DFT (r2SCAN) gives ZnTm₂S₄ (space group Pnma, no. 62) (at 300 K) a lattice thermal conductivity of 4.5 W/(m K), an isotopically pure lattice thermal conductivity of 4.6 W/(m K), a lattice thermal conductivity in 100 nm grains of 2.1 W/(m K), a lattice thermal diffusivity of 2.7 mm²/s, an isochoric heat capacity of 1.66 MJ/(m³ K) and a heat capacity weighted anharmonic linewidth percent of frequency of 2.0.
rev-vdW-DF2 predicts that HfS₂Br₂ (space group C2/m, no. 12) (+1.5% biaxial strain in the (001) plane) has an energy relative to the unstrained cell of 3.046 meV/atom and a mean in-plane stress, positive in tension of 1.271 GPa.
r²SCAN with HSE06 band edges predicts that Li_{Zn} in orthorhombic Ta₂ZnO₆ (in the growth that favours it most) (remark: further charges may be stable) has a formation energy with Fermi level at valence band top (charge -1) of 2.64 eV.
DFT (r2SCAN) predicts that recoil-free γ-ray resonance absorption by tin-119 in SnPd₆La (space group P4/mmm, no. 123) has an isomer shift against CaSnO3 or SnO2 (Sn) of 1.73 mm/s, a quadrupole splitting (Sn) of 0.39 mm/s, a field gradient Vzz (Sn) of -4.73 ×10²¹ V/m² and a field gradient's asymmetry (Sn) of 0.00.
r²SCAN shifted to the HSE06 gap predicts that Be₂TlCsF₈ (space group C2/m, no. 12) has a refractive index at long wavelengths of 1.44, an electronic permittivity of 2.07, a refractive index at 589 nm of 1.45, a birefringence at long wavelengths of 0.016, a birefringence at 589 nm of 0.017 and a Abbe number of 60.
DFT (r2SCAN) gives Pb₂HfSrO₆ (space group F4̄3m, no. 216) (remark: doubtful) a hole mass (harmonic mean over directions) of 1.502 m_e.
r²SCAN+rVV10 shifted to the HSE06 gap predicts that C₆H₇NS (space group Pc, no. 7) has a refractive index at long wavelengths of 1.88, an electronic permittivity of 3.53, a refractive index at 589 nm of 1.94, a birefringence at long wavelengths of 0.385, a birefringence at 589 nm of 0.456 and a Abbe number of 18.
DFT (r2SCAN) gives Ga₂PtIrLa (space group P4/nmm, no. 129) a field gradient's asymmetry (La) of 0.00.
DFT (r2SCAN) predicts that Cu₄(NH₃)(CN₂)₂ (space group P6₃mc, no. 186) has a mean Bader charge (Cu) of 0.57 e, a mean Bader charge (C) of 1.73 e, a mean Bader charge (N) of -1.41 e and a mean Bader charge (H) of 0.43 e.
DFT (r2SCAN) predicts that ZrHf₂Pb₃O₉ (space group P3m1, no. 156) has a hole mass (harmonic mean over directions) of 0.905 m_e.
r²SCAN+U+rVV10 predicts that CsYFe2Cl8 (space group P-1) has a theoretical least direct gap of 3.03 eV.
rVV10 gives VMo₃Se₈ (space group Pmm2, no. 25) a theoretical band gap of 0.00 eV.
r²SCAN+rVV10 gives Ba3BPS7 (space group Pnma) an electron density of states mass of 1.6 m_e, an effective density of conduction states at 300 K of 4.9e+19 per cm³, a distance to the next conduction band of 0.00 eV, a hole mass of 1.3 m_e, a hole density of states mass of 3.4 m_e and an effective density of valence states at 300 K of 1.5e+20 per cm³.
phonons at Γ and the response to a field (r²SCAN+rVV10) gives Ga₄GeSb₂Se (space group I4̄2m, no. 121) (temperature: 300, carriers: holes, doping: 19) a static permittivity, as AMSET was given it of 17.2 and a polar phonon's effective energy of 25 meV.
r²SCAN+rVV10 gives Be₄GeTe₅ (space group P3m1, no. 156) a volume of 23.6 Å³/atom.
DFT (r2SCAN) gives Ga₂Ni₄Y₃ (space group C2/m, no. 12) a shear modulus of 36.0 GPa, a Young's modulus of 96.9 GPa, a Poisson ratio of 0.34, a density of 6.70 g/cm³, a hydrostatic bulk modulus of 103 GPa and a universal anisotropy index of 0.91.